r2SCAN meta-GGA gives gamma-MnP₄ (110) (terminated by a half layer of P, with P and MnP beneath and, on the other side, terminated by a half layer of P, with P and P beneath) a mean surface energy of 1.45 J/m² and a mean tensile surface stress averaged over directions of 1.6 N/m.
r2SCAN meta-GGA gives AlPtTa (100) [F4̄3m] (Pt-terminated, with TaAl beneath and, on the other side, TaAl-terminated, with Pt beneath) a mean surface energy of 2.60 J/m² and a mean tensile surface stress averaged over directions of 1.8 N/m.
r2SCAN meta-GGA predicts that Cu₂BS₃ (110) [Cc] (Cu-terminated, with S and Cu beneath and, on the other side, CuS-terminated, with CuS and S beneath) has a mean surface energy of 0.63 J/m² and a mean tensile surface stress averaged over directions of 0.3 N/m.
r2SCAN meta-GGA predicts that PtYSi (100) [Pnma] (Si-terminated, with Pt beneath and, on the other side, terminated by 2 Y, with Si beneath) has a mean surface energy of 1.73 J/m² and a mean tensile surface stress averaged over directions of 1.6 N/m.
r2SCAN+rVV10 gives InCuGeSe₄ (101) [I4̄] (terminated by a half layer of Se, with Cu, Se and Ge beneath and, on the other side, terminated by a half layer of Se, with Se and In beneath) a mean surface energy of 0.69 J/m² and a mean tensile surface stress averaged over directions of 0.3 N/m.
r2SCAN meta-GGA predicts that L12 GaFe₃ (100) [Pm3̄m] (FeGa-terminated, with 2 Fe beneath and, on the other side, terminated by 2 Fe, with FeGa beneath) has a mean surface energy of 2.22 J/m² and a mean tensile surface stress averaged over directions of 2.4 N/m.
r2SCAN meta-GGA predicts that CrSi2-type Sn₂Hf (101̄0) (Hf-terminated, with 2 Sn beneath and, on the other side, terminated by 2 Sn, with Sn beneath) has a mean surface energy of 1.20 J/m² and a mean tensile surface stress averaged over directions of 0.7 N/m.
r2SCAN meta-GGA predicts that the (0001) surface of Y7Rh3 [P63mc] (ending in 3 Y over 3 Y and 3 Rh and, on the other side, ending in Y over 3 Rh) has a mean surface energy of 1.07 J/m² and a mean tensile surface stress averaged over directions of 0.3 N/m.
r2SCAN meta-GGA predicts that CoYbC₂ (111) [Amm2] (C-terminated, with C and Yb beneath and, on the other side, Co-terminated, with Yb beneath) has a mean surface energy of 1.61 J/m² and a mean tensile surface stress averaged over directions of -0.4 N/m.
r2SCAN meta-GGA predicts that IrInBa₂O₆ (111) [Fm3̄m] (BaO₃-terminated, with Ir beneath and, on the other side, In-terminated, with BaO₃ beneath) has a mean surface energy of 1.05 J/m² and a mean tensile surface stress averaged over directions of 1.0 N/m.
r2SCAN meta-GGA gives Rh₅Ta₄ (100) [I4/mmm] (Ta₂Rh-terminated, with 2 Rh beneath and, on the other side, terminated by 2 Rh, with Ta beneath) a mean surface energy of 2.67 J/m² and a mean tensile surface stress averaged over directions of 1.6 N/m.
r2SCAN meta-GGA gives ReCrSr₂O₆ (100) [Fm3̄m] (CrReO₄-terminated, with Sr₂O₂ beneath and, on the other side, Sr₂O₂-terminated, with CrReO₄ beneath) a mean surface energy of 1.39 J/m² and a mean tensile surface stress averaged over directions of 2.7 N/m.
r2SCAN meta-GGA gives In₃AgRh₂Y₃ (112̄1) [P6̄2m] (Ag-terminated, with In beneath and, on the other side, terminated by 2 Rh, with 2 Y beneath) a mean surface energy of 1.06 J/m² and a mean tensile surface stress averaged over directions of 1.0 N/m.
r2SCAN meta-GGA predicts that Ca₄SbAsO (101) [I4mm] (terminated by a half layer of CaO, with Ca beneath) has a mean surface energy of 0.83 J/m² and a mean tensile surface stress averaged over directions of 0.4 N/m.
r2SCAN meta-GGA predicts that Sn₂Ag₂ScY (101̄0) [P3m1] (terminated by Sc (out of YSc), with AgSn beneath and, on the other side, terminated by Y (out of YSc), with AgSn beneath) has a mean surface energy of 1.40 J/m² and a mean tensile surface stress averaged over directions of -0.5 N/m.
r2SCAN meta-GGA predicts that Au₃PdY₄ (010) [Pmm2] (Y₂PdAu-terminated, with Y₂Au₂ beneath and, on the other side, Y₂Au₂-terminated, with Y₂PdAu beneath) has a mean surface energy of 1.28 J/m² and a mean tensile surface stress averaged over directions of 0.7 N/m.